Nb2CoAu [P4/mmm] by r²SCAN → reflectance at 450 nm 57 %, reflectance at 550 nm 57 %, reflectance at 633 nm 60 %, reflectance at 650 nm 60 %
IrRhTi4 [P4/mmm, No. 123] by r²SCAN → reflectance at 450 nm 55 %, reflectance at 550 nm 62 %, reflectance at 633 nm 59 %, reflectance at 650 nm 59 %
La4C2N5 [C2/m, No. 12] by r²SCAN → reflectance at 450 nm 25 %, reflectance at 550 nm 23 %, reflectance at 633 nm 26 %, reflectance at 650 nm 26 %
GaLa4TeSe2 [P2/m, No. 10] by r2SCAN+rVV10 → reflectance at 450 nm 22 %, reflectance at 550 nm 29 %, reflectance at 633 nm 33 %, reflectance at 650 nm 35 %
Y6SbTe3Se2 [C2/m, No. 12] by r2SCAN+rVV10 → reflectance at 450 nm 21 %, reflectance at 550 nm 21 %, reflectance at 633 nm 31 %, reflectance at 650 nm 37 %
Ir5NbTi6 [Cmmm, No. 65] by r²SCAN → reflectance at 450 nm 53 %, reflectance at 550 nm 62 %, reflectance at 633 nm 65 %, reflectance at 650 nm 65 %
InZn4As3 [R-3m, No. 166] by r²SCAN → reflectance at 450 nm 48 %, reflectance at 550 nm 46 %, reflectance at 633 nm 46 %, reflectance at 650 nm 46 %
Na8BaSr3 [P3m1] by r²SCAN → reflectance at 450 nm 75 %, reflectance at 550 nm 82 %, reflectance at 633 nm 83 %, reflectance at 650 nm 84 %
In5Ir [Pmma, No. 51] by r²SCAN → reflectance at 450 nm 64 %, reflectance at 550 nm 67 %, reflectance at 633 nm 69 %, reflectance at 650 nm 68 %
Rh3B [Cmcm] by r²SCAN → reflectance at 450 nm 62 %, reflectance at 550 nm 67 %, reflectance at 633 nm 68 %, reflectance at 650 nm 68 %
Bi2CdBa [I4/mmm, No. 139] by r2SCAN+rVV10 → reflectance at 450 nm 52 %, reflectance at 550 nm 42 %, reflectance at 633 nm 38 %, reflectance at 650 nm 37 %
ZnCu2La [Pnma, No. 62] by r²SCAN → reflectance at 450 nm 55 %, reflectance at 550 nm 60 %, reflectance at 633 nm 58 %, reflectance at 650 nm 58 %
NiY2As [Amm2, No. 38] by r²SCAN → reflectance at 450 nm 42 %, reflectance at 550 nm 47 %, reflectance at 633 nm 45 %, reflectance at 650 nm 44 %
GaInZr4C2 [P-6m2, No. 187] by r²SCAN → reflectance at 450 nm 46 %, reflectance at 550 nm 49 %, reflectance at 633 nm 49 %, reflectance at 650 nm 49 %
Sn5RhSr [P4/mmm, No. 123] by r²SCAN → reflectance at 450 nm 62 %, reflectance at 550 nm 62 %, reflectance at 633 nm 63 %, reflectance at 650 nm 64 %
Rh2CuZn3 [Cmmm] by r²SCAN → reflectance at 450 nm 52 %, reflectance at 550 nm 55 %, reflectance at 633 nm 57 %, reflectance at 650 nm 57 %